DFT results

formula  space group  method  result
Cd6S5Se  P3m1, trigonal  DFT (PBEsol)  cell volume V (12 atoms) 304.3 Å³
CrPt5  P4/mmm, tetragonal  DFT (PBEsol)  cell volume V 86.46 Å³; number of atoms in the cell 6